DFT results

Task: estimate the r²SCAN result for tetragonal Ni2SrGeP (I4mm).
Answer: cell volume per atom 16.9 Å³ per atom

Task: estimate the r²SCAN result for triclinic MoPr2B2O9 (P-1).
Answer: bulk/shear modulus ratio 2.14, longitudinal sound velocity vL 5.35 km s⁻¹, vt 2.87 km s⁻¹, average sound velocity 3.20 km s⁻¹, Debye temperature 406 K and κ_min 1.1 W/m·K

Q: What does r²SCAN give for rhombohedral CrMn3Se6 (R3)?
A: The magnetization is 0.84 T and the spin polarisation P(EF) is 100 %.

Q: What does HSE06 give for monoclinic Al15Hg2Ag15O32 (C2/m)?
A: The computed VBM–CBM gap is 1.19 eV.

Q: What does r²SCAN give for the monoclinic MoV2Nb8(100) surface (C2/m) (15.1 Å thin film)?
A: The computed VBM–CBM gap is 0.00 eV.

Task: estimate the r²SCAN result for CaRh2Sn (Fm-3m).
Answer: stiffness coefficient c11 198 GPa, stiffness coefficient c12 97.2 GPa and stiffness coefficient c44 64.6 GPa

Task: estimate the r²SCAN result for monoclinic InSbO4 (indium antimonate) (P2_1/c).
Answer: electron band mass 0.24 m_e

Q: What does HSE06 give for the random-alloy phase of (Ta0.25Nb0.75)2O5 (C2/c)?
A: The computed band-gap energy (incl. SOC) is 4.17 eV, the computed smallest direct band-gap energy Eg,dir is 4.39 eV and the computed band-gap bowing is 0.49 eV.

Q: What does r²SCAN give for rhombohedral RuV3Ti2 (R-3m)?
A: The worst-axis ρ0λ is 18.2 ×10⁻¹⁶ Ω m².

Task: estimate the r²SCAN result for the orthorhombic Zr3Sr4O10(101) surface (Fmm2).
Answer: E_surf 1.11 J/m²

Task: estimate the r2SCAN with HSE06's shift result for amorphous (GeO2)0.862(Al2O3)0.064(TiO2)0.074 (remark: a learned potential made the glass).
Answer: computed Tauc gap 5.013 eV and refractive index at 633 nm 1.651

Q: What does r2SCAN + spin-orbit coupling give for holes in Ag6MgF8 (R-3) (remark: The undoped crystal's own electrons and holes change the coefficient by 10 μV/K or more up to 10¹⁸ per cm³ at 600 K and up to 10²⁰ at 900 K, and the second set's often at heavier doping and lower temperature too. Those values, of which some even have their sign reversed, hang on the gap, and on giving electrons and holes the same relaxation time. r2SCAN usually makes a gap too narrow. HSE06 gives these bands a gap of 2.28 eV; The holes are so heavy that they may hop rather than move in bands, which the calculation assumes)?
A: The thermopower at 900 K for a doping level of 1e+18 cm⁻³ is -529 uV/K, the thermopower at 900 K for a doping level of 1e+19 cm⁻³ is -328 uV/K, the thermopower at 900 K for a doping level of 1e+20 cm⁻³ is 485 uV/K and the thermopower at 900 K for a doping level of 1e+21 cm⁻³ is 329 uV/K.